MgLaRu2Ge2 (P4mm) / PET-OMat-S (machine-learned potential) / volume of the conventional unit cell: 120.8 Å³ / number of formula units Z: 1
intermetallic Sc6Cu4AlIn (I4/mmm, No. 139) / PET-OMat-S (machine-learned potential) / unit cell volume: 444.3 Å³ / number of formula units Z: 2 / volume per atom: 18.51 Å³
hafnium vanadium nickel silicide (HfVNiSi4) (Cmcm, No. 63) / DFT-PBE / unit cell volume (Z = 4): 398.2 Å³
GeO6PbSc2 (R3, No. 146) / HISS / unit cell volume (hexagonal axes, 30 atoms): 363.6 Å³ / volume per atom: 12.12 Å³
Zr2AlN (R-3m) / DFT-HSE06 / unit cell volume (hexagonal axes, Z = 3): 195.1 Å³ / volume per atom: 16.26 Å³
CoNiP (P4/nmm) / OFR2 / unit cell volume (Z = 2): 63.63 Å³ / volume per atom: 10.60 Å³
zirconium titanium sulfide (ZrTiS6) (Pm, No. 6) / HSE06+D3(BJ) / unit cell volume: 148.7 Å³ / number of formula units Z: 1
scandium lead tantalum oxide (ScPb2TaO6) (Pmm2, No. 25) / DFT-PBE / unit cell volume (10 atoms): 141.9 Å³
intermetallic FePtCo2Mn8 (Pm, No. 6) / DFT-HSE06 (remark: doubtful: the cell isn't fully relaxed) / conventional cell volume (12 atoms): 181.9 Å³
intermetallic Ag8Pb (I4/mmm, No. 139) / MACE-MPA-0 (machine-learned potential) / unit cell volume (Z = 2): 345.1 Å³
intermetallic Sc2RuAg2 (I4/mmm, No. 139) / DFT-HSE06 / unit-cell volume (Z = 2): 179.0 Å³ / volume per atom: 17.90 Å³
tantalum niobium tungsten carbide (TaNb2W3C3) (P3m1, No. 156) / DFT-PBEsol / unit-cell volume (9 atoms): 116.9 Å³
Al4AsP3Si4 (Cm, No. 8) / r²SCAN+D3(BJ) / volume of the unit cell (24 atoms): 495.5 Å³
chalcopyrite ZnSiAs2 (I-42d) / HSE06+D3 / cell volume (16 atoms): 332.8 Å³
Al3InP3Sb (Pmm2, No. 25) / PET-OMat-S (machine-learned potential) / unit cell volume: 194.2 Å³ / number of formula units Z: 1
strontium lead tin oxide (Sr2PbSnO6) (P4/mmm, No. 123) / SevenNet-l3i5 (machine-learned potential) / cell volume (Z = 1): 148.7 Å³
sodium tin tungsten oxide (Na2SnWO6) (R-3, No. 148) / DFT-PBE / volume of the unit cell (hexagonal axes): 361.6 Å³ / number of formula units Z: 3 / volume per atom: 12.05 Å³
VHfCN (R3m) / optB88-vdW / volume of the conventional unit cell (hexagonal axes): 126.1 Å³ / number of atoms in the cell: 12 / volume per atom: 10.51 Å³
AgBaCeS2Se (Cmcm, No. 63) / r²SCAN+rVV10 / unit cell volume: 642.5 Å³ / number of atoms in the cell: 24
intermetallic BaMg5Ga2 (Immm, No. 71) / DFT-PBEsol / volume of the unit cell (Z = 2): 391.8 Å³
SrNbNO2 (I4cm) / DFT-HSE06 / volume of the unit cell: 267.2 Å³ / number of formula units Z: 4
barium tin titanium oxide (Ba2SnTiO6) (P4mm, No. 99) / rigid-ion Morse (force field) (remark: doubtful) / cell volume: 134.1 Å³ / number of formula units Z: 1
BSb (F-43m, No. 216) / DFT-PBE / volume of the conventional unit cell (8 atoms): 146.6 Å³
intermetallic ScTi3Co6Ni2 (R3m, No. 160) / SevenNet-l3i5 (machine-learned potential) / cell volume V (hexagonal axes): 453.2 Å³ / number of formula units Z: 3